According to r2SCAN+rVV10, orthorhombic TeSe [Fddd] has a distance to the next valence band of 0.48 eV. At the HSE level, Ge2TiSiO8 [Pmmm] shows a calculated smallest direct gap of 2.988 eV.